DFT results

DFT (r2SCAN) predicts that trigonal BaIrPtO6 (11-20) (No. 149) (7.9 Å film) has a total magnetic moment per atom of 0.04 Bohr magnetons per atom.
r2SCAN+U predicts that monoclinic La2Cu2Tc3O10 (No. 14) has a total magnetic moment per atom of 0.00 Bohr magnetons per atom.
r2SCAN+rVV10 gives F-43m ZnSe(110) on I-42d CuInSe2(110) a separation work of 1.05 J/m², a shortest interatomic distance across the interface of 2.40 Å and an interface dipole (ID) of -0.0260 eV.
SevenNet-l3i5+D3(BJ) (machine-learned potential) predicts that trigonal WMo3Se4Te4 (No. 156) (+1.12% shear strain between [1-100] and [11-20]) (remark: without LO-TO splitting) has a highest optical phonon frequency at Γ of 327 cm-1.
Experimentally, MgF2 (P42/mnm) has a linear thermal expansion coefficient of 10.4 10⁻⁶/K (listed for 500 C comparison) and a Grüneisen parameter of 1.22. DFT (r2SCAN) predicts that tetragonal MgF2 has an average linear thermal expansion coefficient at 300 K of 9.8 ×10⁻⁶ K⁻¹, an average linear thermal expansion coefficient between 300 and 1000 K of 12.1 ×10⁻⁶ K⁻¹, a mean linear CTE at 300 K (full QHA) of 10.2 ×10⁻⁶ K⁻¹, a Grüneisen parameter γ at 300 K of 0.97, a thermal pressure coefficient γ_V at 300 K of 3.0 MPa/K and a ZPE-induced relative change in equilibrium volume of 1.12 % of volume.
DFT (r2SCAN) gives CdSnS2 (C2/m) a formation enthalpy of -0.56 eV/atom.
r2SCAN+rVV10 predicts that MgIn15Bi4 (P4/mmm) has a zz component of the Mg electric-field-gradient tensor in its principal axis system of 0.24 ×10²¹ V/m², an asymmetry parameter of the electric field gradient at Mg of 0.00, an absolute value of the nuclear quadrupole coupling constant of magnesium of 1.15 MHz and a maximum magnesium nuclear quadrupole resonance (NQR) frequency of 0.345 MHz.
DFT (r2SCAN) predicts that monoclinic Sr2CuAsN (No. 11) has a density of states at the Fermi level of 0.41 per eV per atom.
DFT (r2SCAN) gives rock-salt TaC (Fm-3m) an Im ε_inter at ħω = 0.5 eV of 19, an Im ε_inter at ħω = 0.75 eV of 10, an Im ε_inter at ħω = 1 eV of 9.9, an Im ε_inter at ħω = 1.25 eV of 13, an Im ε_inter at ħω = 1.5 eV of 9.8 and an Im ε_inter at ħω = 2 eV of 8.3.
hybrid DFT (HSE06) gives Au3AsS4 (I-42m) a calculated band gap E_g of 0.00 eV.
TPSS gives orthorhombic ordered Ge0.5Si2.5C (No. 38) (at 1.5 GPa) a volume of 15.1 Å³/atom.
DFT (r2SCAN) gives monoclinic Mg4Pd2Sn3 (No. 12) an electronic density of states N(E_F) with SO coupling of 0.35 per eV per atom.
r2SCAN+U gives trigonal NaBaMoF6 (No. 149) an electron band mass of 0.57 m0.
r2SCAN+rVV10 predicts that monoclinic Cs2HgF (No. 12) has a CIE 1976 lightness of 44, a CIELAB a* (+ red, − green) of 22, a b* of 10 and a chroma C* of 24.
DFT (r2SCAN) gives MAX-phase Ti2GeC a CIE 1976 lightness of 75, a CIELAB a* (+ red, − green) of -1, a b* of 1 and a chroma C* of 2.
DFT (r2SCAN) gives hexagonal TiVInC (No. 186) a stiffness coefficient c11 of 275 GPa, a stiffness coefficient c12 of 49.1 GPa, a stiffness coefficient c13 of 89.9 GPa, a stiffness coefficient c33 of 260 GPa and a stiffness coefficient c44 of 105 GPa.